First-principles data

- Ba2NiPd [R3m]: r²SCAN+rVV10 interband contribution to ε_2 at 0.5 eV 32, interband contribution to ε_2 at 0.75 eV 21, interband contribution to ε_2 at 1 eV 17, interband contribution to ε_2 at 1.25 eV 16, interband contribution to ε_2 at 1.5 eV 14, interband contribution to ε_2 at 2 eV 13